Formula; Symmetry; Method; Result
MgPtGa; P-62m; PBEsol; conventional cell volume (9 atoms) 150.1 Å³
K2AgVS4; Fddd; MS2; "conventional cell volume 1682 Å³; number of atoms in the cell 64"
Ni4AgAuSn2; P4/mmm; MACE-MPA-0 (machine-learned potential); "conventional cell volume (8 atoms) 118.0 Å³; volume per atom 14.75 Å³"
Bi2Be3S6; I-43m; r²SCAN+rVV10; "conventional cell volume (44 atoms) 953.9 Å³; volume per atom 21.68 Å³"